Simulation summary

Y2GeSe [R-3m] | r2SCAN+rVV10 | stiffness coefficient c11: 131 GPa | stiffness coefficient c12: 40.1 GPa | stiffness coefficient c13: 46.8 GPa | stiffness coefficient c33: 124 GPa | stiffness coefficient c44: 61.8 GPa | stiffness coefficient c14: 16.5 GPa